Computed values

ThRu3C (thorium ruthenium carbide) (space group Pm-3m) by r2SCAN meta-GGA → energy above hull (E_hull) 0.0 meV per atom, cohesive energy Ec 6.79 eV atom⁻¹, DOS(EF) 0.38 per eV per atom, bare Sommerfeld coefficient 4.45 mJ/(mol K²), mass density 12.18 g/cm³, formation energy E_f calculated with spin–orbit coupling (SOC) -0.310 eV atom⁻¹
SrMg4Au (space group Pmma) by r2SCAN meta-GGA → energy above hull (E_hull) 11 meV per atom, cohesive energy Ec 2.35 eV atom⁻¹, DOS(EF) 0.44 per eV per atom, bare Sommerfeld coefficient 6.30 mJ/(mol K²), mass density 4.14 g/cm³, formation energy E_f calculated with spin–orbit coupling (SOC) -0.347 eV atom⁻¹
V3Fe4Ga intermetallic (space group R-3m) by r2SCAN meta-GGA → energy above hull (E_hull) 69 meV per atom, cohesive energy Ec 4.54 eV atom⁻¹, DOS(EF) 0.85 per eV per atom, bare Sommerfeld coefficient 15.92 mJ/(mol K²), mass density 7.37 g/cm³
zinc blende AlP by r2SCAN meta-GGA → phonon entropy at 50 K 1.8 J/(mol K), phonon entropy at 100 K 8.6 J/(mol K), phonon entropy at 200 K 25.6 J/(mol K), phonon entropy at 298 K 40.6 J/(mol K), phonon entropy at 600 K 71.8 J/(mol K), phonon entropy at 1000 K 96.4 J/(mol K); vs expt.: standard entropy = 47.3 J/(mol K) (zincblende, 298.15 K)
LaCo2In2B (space group P4/mmm) by PBEsol+DMFT → γ 34.188 mJ/(mol K²)
Ba2Ag5Al5 intermetallic (space group Amm2) by r2SCAN meta-GGA → energy above hull (E_hull) 0.0 meV per atom, cohesive energy Ec 3.34 eV atom⁻¹, DOS(EF) 0.35 per eV per atom, bare Sommerfeld coefficient 9.7 mJ/(mol K²), mass density 5.94 g/cm³
Ba6HORb2Sb5 (space group I4/mcm) by r2SCAN+rVV10 → CV at 50 K 212 J/(mol K), CV at 100 K 296 J/(mol K), CV at 200 K 340 J/(mol K), CV at 298 K 354 J/(mol K), CV at 600 K 368 J/(mol K), CV at 1000 K 372 J/(mol K)
W2MoVTe8 (tungsten molybdenum vanadium telluride) (space group P3m1), +0.75% biaxial strain in the (0001) plane by PBEsol+DMFT → γ 21.06 mJ/(mol K²)
Hf3Rh2Zn3 intermetallic (space group P-62m) by r2SCAN meta-GGA → energy above hull (E_hull) 85 meV per atom, cohesive energy Ec 4.84 eV atom⁻¹, DOS(EF) 0.53 per eV per atom, bare Sommerfeld coefficient 10.00 mJ/(mol K²), mass density 11.13 g/cm³, formation energy E_f calculated with spin–orbit coupling (SOC) -0.539 eV atom⁻¹
Hf6Pd7Al16 intermetallic (space group Fm-3m) by r2SCAN meta-GGA → gravimetric heat capacity (T = 300 K) 0.298 J/(g K), electronic heat capacity 6 J/(mol K)
Ba2MnSnSe5 (barium manganese tin selenide) (space group Cmc2_1) by r2SCAN+rVV10 → energy above hull (E_hull) 67 meV per atom, cohesive energy Ec 4.16 eV atom⁻¹, DOS(EF) 0.14 per eV per atom, bare Sommerfeld coefficient 2.97 mJ/(mol K²), mass density 5.43 g/cm³, formation energy E_f calculated with spin–orbit coupling (SOC) -1.396 eV atom⁻¹
La2Ni7Al3 intermetallic (space group P2/m) by r2SCAN meta-GGA → energy above hull (E_hull) 39 meV per atom, cohesive energy Ec 4.72 eV atom⁻¹, DOS(EF) 0.66 per eV per atom, bare Sommerfeld coefficient 18.6 mJ/(mol K²), mass density 7.00 g/cm³